Calculated properties

Formula; Symmetry; Functional; Result
rhombohedral RbBiS₂; R3̄m, No. 166; PET-OMAD-S (machine-learned potential); "unit cell volume (hexagonal axes, Z = 3) 335.8 Å³; volume per atom 27.99 Å³"
hexagonal Ni₂PbSb; P6̄m2, No. 187; r²SCAN; unit cell volume (Z = 1) 71.48 Å³
trigonal MgAl₂Si₂; P3̄m1, No. 164; r²SCAN; unit cell volume (Z = 1) 95.05 Å³
monoclinic C₄Br₆; C2/m, No. 12; r2SCAN+D3(BJ); unit cell volume (Z = 2) 626.0 Å³